{"formula": "orthorhombic calcium tantalum oxynitride (CaTaO2N)", "sg": "I212121, no. 24", "xc": "HSE06", "cell volume V [Å³]": 245.8, "number of atoms in the cell": 20, "volume per atom [Å³]": 12.29}
{"formula": "monoclinic Ag3ZrI2Cl6", "sg": "C2/m, no. 12", "xc": "r2SCAN+rVV10", "volume of the conventional unit cell [Å³]": 640.8, "number of atoms in the cell": 24}
{"formula": "orthorhombic CdMnO3", "sg": "Pnma, no. 62", "xc": "r2SCAN+U", "unit cell volume [Å³]": 206.0, "number of atoms in the cell": 20}
{"formula": "Ca2Ir2In", "sg": "Immm", "xc": "PET-OMAD-S (machine-learned potential)", "volume of the conventional unit cell [Å³]": 215.8, "number of formula units Z": 2}
{"formula": "rhombohedral AlIn", "sg": "R-3m, no. 166", "xc": "PBE", "unit cell volume (hexagonal axes) [Å³]": 133.7, "number of formula units Z": 3}
{"formula": "half-Heusler LiMgSb", "xc": "rev-vdW-DF2", "cell volume V [Å³]": 292.2, "number of formula units Z": 4, "volume per atom [Å³]": 24.35}
{"formula": "NbMoGe2", "sg": "P3m1", "xc": "HSE12s", "conventional cell volume [Å³]": 129.5, "number of formula units Z": 2, "volume per atom [Å³]": 16.18}
{"formula": "orthorhombic Pd2CuAuZn", "sg": "Cmcm, no. 63", "xc": "PBEsol", "unit cell volume (Z = 4) [Å³]": 282.7}